Computed values

Task: estimate the r2SCAN meta-GGA result for Ag3TaTe3Se [R3m, No. 160].
Answer: volume of the conventional unit cell (hexagonal axes, Z = 3) 781.0 Å³

Task: estimate the rigid-ion Morse (force field) result for ZnSiO3 [C2/m] (remark: doubtful: it relaxed to a cell whose proportions differ from the given one's by over 8%).
Answer: volume of the conventional unit cell (20 atoms) 215.6 Å³

Task: estimate the DFT (PBE) result for BaPbTi2O6 [Amm2].
Answer: volume of the conventional unit cell (20 atoms) 265.5 Å³

Q: What does PBEsol0 give for AgI3 [R-3m, No. 166]?
A: The volume of the conventional unit cell (hexagonal axes) is 455.1 Å³, the number of formula units Z is 3 and the volume per atom is 37.92 Å³.

Q: What does r2SCAN meta-GGA give for NaYCu2Sb2 [P-3m1, No. 164]?
A: The volume of the conventional unit cell is 138.4 Å³, the number of formula units Z is 1 and the volume per atom is 23.07 Å³.

Task: estimate the BEEF-vdW result for Nb4Ag [I4/m].
Answer: volume of the conventional unit cell (10 atoms) 183.9 Å³

Task: estimate the r2SCAN+SOC result for Ag5Zn2 [I4/mmm, No. 139].
Answer: volume of the conventional unit cell (14 atoms) 228.3 Å³ and volume per atom 16.31 Å³

Task: estimate the PET-OMat-S (machine-learned potential) result for Ca4Pt [Pm-3m, No. 221].
Answer: volume of the conventional unit cell 182.0 Å³ and number of formula units Z 1

Q: What does PET-OMAD-S (machine-learned potential) give for In2GaAlAs4 [R3m]?
A: The volume of the conventional unit cell (hexagonal axes) is 611.7 Å³ and the number of formula units Z is 3.

Task: estimate the r2SCAN meta-GGA result for Ba4IrO6 [R-3c, No. 167].
Answer: volume of the conventional unit cell (hexagonal axes, 66 atoms) 1150 Å³

Task: estimate the r2SCAN+rVV10 result for Ca2Al3Ge [R-3m, No. 166].
Answer: volume of the conventional unit cell (hexagonal axes) 368.8 Å³, number of formula units Z 3 and volume per atom 20.49 Å³

Q: What does DFT (PBEsol) give for Sr3ZnSb2O9 [P-3m1, No. 164]?
A: The volume of the conventional unit cell (15 atoms) is 192.8 Å³.